When the 193Ir Mössbauer effect in AlGaIrNi (No. 99) is calculated with DFT (r2SCAN), the δ(Ir) relative to metallic Ir is -0.58 mm/s.

We ran r2SCAN + SOC on electron transport in Ti2Lu2O7 (No. 12) (remark: The electrons are so heavy that they may hop rather than move in bands, which the calculation assumes) and found that its thermopower at 300 K for a doping level of 1e+18 cm⁻³ is -771 μV K⁻¹, its thermopower at 300 K for a doping level of 1e+19 cm⁻³ is -572 μV K⁻¹, its thermopower at 300 K for a doping level of 1e+20 cm⁻³ is -375 μV K⁻¹ and its thermopower at 300 K for a doping level of 1e+21 cm⁻³ is -187 μV K⁻¹.

We ran DFT (r2SCAN) on CuRh4Sc3 (No. 166) and found that its net spin moment is 0.00 μ_B/atom.

When RhBa6P2I3 (No. 12) is calculated with r2SCAN+rVV10, the volume is 38.8 Å^3/atom.

When Pd7MgSb2As2 (No. 139) is calculated with DFT (r2SCAN), the magnitude of e²qQ/h at the Sb site is 101 MHz, the frequency of the uppermost Sb NQR line is 30.3 MHz, the electric field gradient V_zz at As is -8.57 ×10²¹ V/m², the electric field gradient asymmetry η at the arsenic nucleus is 0.00, the magnitude of e²qQ/h at the As site is 64.5 MHz and the frequency of the uppermost As NQR line is 32.2 MHz.

When MgNaKO2 (No. 15) is calculated with DFT (r2SCAN), the effective mass m_n* for electrons 14° away from the a axis is 0.38 m₀, the m_e* along b is 0.41 m₀ and the electron mass 14° off the ab-plane normal is 0.43 m₀.

When AlCuAu (No. 156) is calculated with HSEsol, the volume is 14.3 Å^3/atom.

We ran r2SCAN+rVV10 with HSE06 band edges on a tetragonal ZnF2(100)/tetragonal AlInP2(112) [zincblende (110)] junction and found that its valence band offset of ZnF2 with respect to AlInP2 is -4.73 eV and its conduction band offset of ZnF2 with respect to AlInP2 is -0.77 eV.

When RaPdO2 (Cmcm) is calculated with DFT (r2SCAN), the ΔE_f is -1.72 eV per atom.

We ran DFT (r2SCAN) on Bi3TeO9B (No. 173) and found that its powder SHG coefficient is 3.70 pm/V, its maximum second-order NLO coefficient d for co-polarized fundamental and SH waves is 6.91 pm/V and its Miller coefficient is 0.070 pm/V.

We ran r2SCAN + SOC on Au2PtF6 (No. 14) (remark: The undoped crystal's own electrons and holes change the coefficient by 10 μV/K or more up to 10¹⁹ per cm³ at 600 K and up to 10²⁰ at 900 K, and the second set's often at heavier doping and lower temperature too. Those values hang on the gap, and on giving electrons and holes the same relaxation time. r2SCAN usually makes a gap too narrow. HSE06 gives these bands a gap of 1.52 eV) and found that its Seebeck coefficient α without doping (third most conductive axis, T = 300 K) is -419 μV K⁻¹, its Seebeck coefficient α without doping (third most conductive axis, T = 600 K) is -177 μV K⁻¹ and its Seebeck coefficient α without doping (third most conductive axis, T = 900 K) is -163 μV K⁻¹.

We ran DFT (r2SCAN) on the L12 SnPt3(110) surface (No. 221) (a half-occupied layer of PtSn termination above 2 Pt) and found that its E_vac − E_F is 4.92 eV.

We ran PET-OMat-S (machine-learned potential) on Fe2CrMn5Mo4 (No. 12) and found that its θ_D from elastic constants is 455.3 K.

We ran DFT (r2SCAN) on melt-quenched amorphous Al20.6Si19.8O37.5N22 (remark: a learned potential made the glass) and found that its static dielectric constant is 7.405.

When the NdBO3(101) surface (No. 62) (2 O termination above Nd, from the bulk band edges) is calculated with hybrid DFT (HSE06) (remark: 4f levels left out), the E_vac − E_VBM is 6.74 eV.

When Na4USe5 (I4/m) is calculated with r2SCAN+rVV10 shifted to the HSE06 gap, the RI at 589 nm (polarization ⊥ c) is 3.14 and the RI at 589 nm (along c) is 2.40.